{"compound": "Mg2IrPt9", "space_group": "P4/mmm", "method": "r2SCAN", "E_above_hull [meV/atom]": 46, "cohesive energy (E_coh) [eV per atom]": 5.53, "Fermi-level density of states [per eV per atom]": 0.83, "γ_band [mJ/(mol K²)]": 23.4, "mass density [g/cm^3]": 18.27, "SOC-corrected formation energy [eV per atom]": -0.373}
{"compound": "La2B3Cl", "space_group": "P-6m2", "method": "r2SCAN", "E_above_hull [meV/atom]": 0.0, "cohesive energy (E_coh) [eV per atom]": 5.68, "Fermi-level density of states [per eV per atom]": 0.42, "γ_band [mJ/(mol K²)]": 5.94, "mass density [g/cm^3]": 5.27}
{"compound": "YVMnSi2", "space_group": "I-4m2", "method": "r2SCAN", "E_above_hull [meV/atom]": 18, "cohesive energy (E_coh) [eV per atom]": 4.93, "Fermi-level density of states [per eV per atom]": 0.50, "γ_band [mJ/(mol K²)]": 5.85, "mass density [g/cm^3]": 4.95}
{"compound": "LaCu2ZnGa", "space_group": "I-4m2", "method": "r2SCAN", "E_above_hull [meV/atom]": 61, "cohesive energy (E_coh) [eV per atom]": 3.55, "Fermi-level density of states [per eV per atom]": 0.76, "γ_band [mJ/(mol K²)]": 8.90, "mass density [g/cm^3]": 7.30}
{"compound": "La2Zn2Al", "space_group": "C2/m", "method": "r2SCAN", "E_above_hull [meV/atom]": 28, "cohesive energy (E_coh) [eV per atom]": 3.28, "Fermi-level density of states [per eV per atom]": 0.59, "γ_band [mJ/(mol K²)]": 7.00, "mass density [g/cm^3]": 5.83}
{"compound": "Y5SnSi2", "space_group": "I4/mcm", "method": "r2SCAN", "E_above_hull [meV/atom]": 16, "cohesive energy (E_coh) [eV per atom]": 4.94, "Fermi-level density of states [per eV per atom]": 0.67, "γ_band [mJ/(mol K²)]": 12.64, "mass density [g/cm^3]": 4.96, "SOC-corrected formation energy [eV per atom]": -0.796}
{"compound": "TmCu2Si2", "space_group": "I4/mmm", "method": "r2SCAN", "E_above_hull [meV/atom]": 0.0, "Fermi-level density of states [per eV per atom]": 0.21, "γ_band [mJ/(mol K²)]": 2.45, "mass density [g/cm^3]": 7.70}
{"compound": "YAuZnGa2", "space_group": "I-4m2", "method": "r2SCAN", "E_above_hull [meV/atom]": 5, "cohesive energy (E_coh) [eV per atom]": 3.54, "Fermi-level density of states [per eV per atom]": 0.33, "γ_band [mJ/(mol K²)]": 3.85, "mass density [g/cm^3]": 8.73, "SOC-corrected formation energy [eV per atom]": -0.615}